First-principles data

r²SCAN predicts that SnCuYSe3 (Cmcm) has a conduction-band effective mass along b of 0.44 mₑ, an electron effective mass along a of 0.45 mₑ and an electron mass parallel to the c-axis of 1.1 mₑ.